First-principles data

* V₄Cr in R-3m, No. 166: r2SCAN meta-GGA net magnetic moment 1.42 μB/formula unit
* C15 CaIr₂ in Fd-3m, No. 227: r2SCAN meta-GGA magnetic moment 0.4 μB/formula unit
* Cs2KRuH6 in Fm-3m: GGA-PBEsol (remark: another spin order may be lower) total magnetic moment 1.0 μB per formula unit
* CeRh2Sn2 in P4/nmm: GGA-PBEsol (remark: other calculations of this phase find no net moment) magnetic moment 0.71 μB/formula unit
* Li₅Ag₂As in P4/mmm, No. 123: r2SCAN meta-GGA M_tot per f.u. 0.55 μ_B
* Ca₂Hf₅O₁₂ in P-1, No. 2: HSE06 hybrid DFT magnetic moment per formula unit 0.00 μB
* LuCoGa₅ in P4/mmm, No. 123: GGA-PBE net moment per formula unit 0.00 μB
* Lu2SnO2 in I4/mmm: r2SCAN+rVV10 total magnetic moment 0.00 μB per formula unit
* KSiB₃ in R-3m, No. 166: r2SCAN+rVV10 total magnetic moment per formula unit 0.00 μB
* pseudo-hollandite TlCr₅Se₈: r2SCAN+rVV10 net moment 15.00 μB/formula unit
* Sr₂RuNbO₆ in P4/mcc, No. 124: HSE06 hybrid DFT M_tot 0.00 μB per formula unit
* Ba₃Ta₄O₁₂ in Im-3m, No. 229: r2SCAN meta-GGA total spin moment 0.00 μB/formula unit
* V2RhS4Se2 in P3m1: rev-vdW-DF2 (remark: another spin order may be lower) magnetic moment 1.35 μB per formula unit
* K2W7S16 in Pc: r2SCAN+rVV10 magnetic moment 0.00 μB/formula unit
* C6H20CuN10 in P-1: r2SCAN+rVV10 net moment per formula unit 1.00 μB
* Ta₂Nb₂Ge₂C₃ in P-3m1, No. 164: r2SCAN meta-GGA net moment 0.00 μB/formula unit
* KGeO(AsO4) in Cmce: r2SCAN meta-GGA total magnetic moment per formula unit 0.00 μB
* SrZn15S16 in P21: r2SCANh M_tot per f.u. 0.00 μ_B
* Ni₃O₈ in R-3, No. 148: GGA-PBEsol magnetic moment 3.50 μB/formula unit
* KMgScSe₃ in R3m, No. 160: r2SCAN+rVV10 M_tot per f.u. 0.00 μ_B
* ScHf6TaGe16 in C2: GGA-PBEsol M_tot 0.00 μB per formula unit
* Sr2ClF3 in P-3m1: r2SCAN meta-GGA M_tot per f.u. 0.00 μ_B
* Sc2Fe9Ga in P4/mmm: HSE06 hybrid DFT (remark: another spin order may be lower) M_tot 22.02 μB per formula unit
* NaLuSe₂ in R-3m, No. 166: r2SCAN+rVV10 total spin moment 0.00 μB/formula unit
* SrIn₄O₆ in Cmcm, No. 63: r2SCAN meta-GGA magnetic moment 0.00 μB per formula unit
* BaLa₂Sc₂O₇ in P4₂/mnm, No. 136: r2SCAN meta-GGA total magnetic moment 0.00 μB/formula unit
* Sc₃ZrON₃ in Pm-3m, No. 221: GGA-PBEsol M_tot per f.u. 0.00 μ_B
* Na2Cu(CO3)2·3H2O in P21/c: r2SCAN+U+rVV10 magnetic moment 1.0 μB per formula unit
* Fe₂CoNi in P4/mmm, No. 123: WC magnetic moment 7.91 μB per formula unit
* Fe₃Ga₂Al in P4/mmm, No. 123: GGA-PBEsol (remark: another spin order may be lower) total magnetic moment 2.04 μB/formula unit
* Co₃(P₂O₇)₂ in P2₁/c, No. 14: r2SCAN+U net magnetic moment 0.00 μB per formula unit
* ScPdIn in P-62m, No. 189: GGA-PBE magnetic moment 0.00 μB/formula unit